Formula  Method  Remark  Result  measured
MoP(10-10) contact on FeF2(001)  r2SCAN+rVV10 with HSE06 band edges  this method failed a lab check: a barrier's change between two metals on one substrate  electron barrier 2.12 eV; hole barrier 1.59 eV  -
LaSe contact on GaN(000-1)  r2SCAN with HSE06 band edges  this method failed its lab check  electron barrier 1.17 eV; hole barrier 1.98 eV  -
GaN channel with a Si0.7Y0.3O1.85 dielectric  r2SCAN with hybrid band edges  a learned potential made the glass; this method failed a lab check: barrier for electrons  electron barrier 3.252 eV  -
P4/mmm PdHg(101) on I4/mmm SrO2(001)  r2SCAN+rVV10 with HSE06 band edges  this method failed a lab check: a barrier's change between two metals on one substrate  electron barrier 2.61 eV; hole barrier 2.10 eV  -
Hf2Si(101) contact on AlAs(110)  r2SCAN+rVV10 with HSE06 band edges  this method failed a lab check: a barrier's change between two metals on one substrate  electron barrier 1.00 eV; hole barrier 0.979 eV  -
Zr contact on Si(110)  r2SCAN with HSE06 band edges  -  electron barrier 0.45 eV; hole barrier 0.67 eV  Zr on Si: Schottky barrier for electrons = 0.55 eV (n-type, approximate typical value), Schottky barrier for holes = 0.55 eV ((111) face, p-type, polycrystalline contact, photoresponse)
Ag3Sn(001) contact on NbO2(100)  r2SCAN+rVV10 with HSE06 band edges  this method failed a lab check: a barrier's change between two metals on one substrate  electron barrier 0.45 eV; hole barrier 1.07 eV  -
Ir(111) deposited on SnO(001) (litharge type)  r2SCAN+rVV10 with HSE06 band edges  -  electron barrier -0.05 eV  -
Ni3Si contact on Si(110), with Se segregated at the interface  r2SCAN with HSE06 band edges  this method failed its lab check  electron barrier 0.40 eV; hole barrier 0.72 eV  -
LuMg(110) contact on hexagonal GaN(11-20)  r2SCAN+rVV10 with HSE06 band edges  this method failed a lab check: a barrier's change between two metals on one substrate  electron barrier 0.99 eV; hole barrier 2.21 eV  -
Au(001) deposited on Al2O3(100) (β-gallia structure)  r2SCAN+rVV10 with HSE06 band edges  -  electron barrier 3.37 eV  Au on Al2O3 (amorphous): Schottky barrier for electrons = 4.1 eV (ALD film on (100) Si, not crystallized, internal photoemission)
Ba(110) on LaAlO3(11−20) (rhombohedral perovskite structure)  r2SCAN+rVV10 with HSE06 band edges  -  electron barrier 0.74 eV  -
RuB2(110) contact on CaZn2P2(0001), fit 3  r2SCAN+rVV10 with HSE06 band edges  this method failed a lab check: a barrier's change between two metals on one substrate  electron barrier 0.685 eV; hole barrier 0.812 eV  -
PdCoO2(01-12) contact on hexagonal GaN(0001)A  r2SCAN+rVV10 with HSE06 band edges  this method failed a lab check: a barrier's change between two metals on one substrate  electron barrier 1.18 eV; hole barrier 2.02 eV  -
Hf5Si3(10-10) contact on hexagonal GaN(11-20)  r2SCAN+rVV10 with HSE06 band edges  this method failed a lab check: a barrier's change between two metals on one substrate  electron barrier 1.02 eV; hole barrier 2.18 eV  -
MoSi2(110) contact on MgB7(001)  r2SCAN+rVV10 with HSE06 band edges  this method failed a lab check: a barrier's change between two metals on one substrate  electron barrier 0.61 eV; hole barrier 1.55 eV  -
LaSi contact on Si(001), with H segregated at the interface  r2SCAN with HSE06 band edges  this method failed its lab check  electron barrier 0.24 eV; hole barrier 0.88 eV  -
WRh3 contact on GaN(10-10)  r2SCAN with HSE06 band edges  this method failed its lab check  electron barrier 1.39 eV; hole barrier 1.77 eV  -
Au(111) deposited on ZnTiO3(10−14) (ilmenite type)  r2SCAN+rVV10 with HSE06 band edges  -  electron barrier 1.73 eV  -
I41/amd YSi2(001) on I-42d CuAlSe2(110)  r2SCAN+rVV10 with HSE06 band edges  this method failed a lab check: a barrier's change between two metals on one substrate  electron barrier 1.38 eV; hole barrier 0.926 eV  -
Si3Ge channel with a Hf2Nb2O9 dielectric  r2SCAN with hybrid band edges  a learned potential made the glass; this method failed its lab check  electron barrier 0.735 eV; hole barrier 3.835 eV  -
P63/mmc Zr2InN(0001) on P-421m BaS3(001)  r2SCAN+rVV10 with HSE06 band edges  this method failed a lab check: a barrier's change between two metals on one substrate  electron barrier 0.309 eV; hole barrier 2.14 eV  -
Yb(110) contact on Sr3BiN(110)  r2SCAN+rVV10 with HSE06 band edges  this method failed a lab check: a barrier's change between two metals on one substrate  electron barrier 0.67 eV  -
Zr5Si3 contact on ZnTe(110)  r2SCAN with HSE06 band edges  this method failed a lab check: a barrier's change between two contacts on one III–V crystal; this method failed a lab check: a barrier's change between two nitrides or other such compounds on Si or Ge  electron barrier 0.905 eV; hole barrier 1.05 eV  -